DFT results

LaNiAl (space group P-6m2) by optB88-vdW -> elastic stiffness constant C44 11.64 GPa
Zn2Pt4Ni3 (space group No. 12) by r2SCAN -> average net Bader charge per Ni atom 0.30 e, average net Bader charge per Pt atom -0.55 e, average net Bader charge per Zn atom 0.64 e
AlTeF (space group Pbca) by r2SCAN+rVV10 -> cell volume per atom 24 Å³/atom
Tb2O7Se2 (space group No. 138), temperature: 300 by r2SCAN -> relative weight of four-phonon processes in the scattering of heat-conducting phonons at 300 K (r2SCAN Boltzmann transport) 5.0 %, Λ50 at 300 K (phonon BTE, r2SCAN) 26.8 nm
LuSbI6 (space group No. 5), -1% biaxial strain in the (001) plane by r2SCAN+D3(BJ) -> E_strained − E_unstrained 0.896 meV per atom, mean biaxial stress (tension positive) -0.349 GPa
LaFe6Si6 (space group P6/mmm) by r2SCAN -> average net Bader charge per La atom 1.23 e, average net Bader charge per Fe atom 0.05 e, average net Bader charge per Si atom -0.26 e
NiYP (space group No. 187) by r2SCAN -> heat of formation -1.3 eV per atom
HgAl2Te4 (space group I-4), holes by r2SCAN with spin–orbit coupling -> (PF/τ)_max (300 K) 7.7 ×10¹⁰ W/(m K² s), (PF/τ)_max (600 K) 24 ×10¹⁰ W/(m K² s), (PF/τ)_max (900 K) 39 ×10¹⁰ W/(m K² s)
Ni2VO7P (space group No. 8) by r2SCAN+U -> highest phonon frequency ω_max 1175 cm⁻¹, highest zone-center longitudinal optical phonon frequency 1175 cm⁻¹, average phonon frequency ⟨ω⟩ 440 cm⁻¹, Debye temperature from the mean lattice vibrational frequency 845 K, width of the largest phonon bandgap 132 cm⁻¹, zero-point energy (ZPE) 81.9 meV per atom
In4I3Cl (space group No. 65) by r2SCAN+rVV10 -> theoretical smallest valence-to-conduction band separation at the same k-point 0.95 eV, theoretical Eg (with SOC) 0.86 eV
Ba3Sr13Al8Ru8O48 (space group R3m) by HSE06 -> theoretical band gap 1.9 eV
W3Zn3O8 (space group No. 160) by r2SCAN -> heat of formation -1.8 eV per atom
Y3Se2 (space group No. 164) by r2SCAN+rVV10 -> worst-axis resistivity scaling figure of merit ρ0 × λ 30.1 ×10⁻¹⁶ Ω m², spin polarization of the current -22 %
Cr2P4O13 (space group P21/c) by r2SCAN+U -> Pugh's ratio B/G 1.21, longitudinal elastic wave velocity (vl) 6.79 km/s, vt 4.25 km/s, mean sound velocity vm 4.68 km/s, Debye temperature 610 K, amorphous limit of the lattice thermal conductivity 1.6 W m-1 K-1
SnIrPu (space group No. 189) by r2SCAN -> 6d orbital population per Pu atom (occupied states) 2.5, Pu 6d-band center vs. EF (occupied states) -3.08 eV, 5f orbital population per Pu atom (occupied states) 5.3, Pu 5f-band center vs. EF (occupied states) -1.19 eV, 5d orbital population per Ir atom (occupied states) 8.0, Ir 5d-band center vs. EF (occupied states) -2.66 eV
NiCoFeTi (space group No. 47) by r2SCAN -> intraband plasma frequency 4.18 eV, √⟨v_F²⟩ 3.91 ×10⁵ m/s, ρ·λ 12.3 ×10⁻¹⁶ Ω m², lowest Drude plasma frequency 4.00 eV, Drude plasma energy (maximum over directions) 4.35 eV, electrical resistivity times electron mean free path (ρ·λ) for transport along the best axis 11.1 ×10⁻¹⁶ Ω m²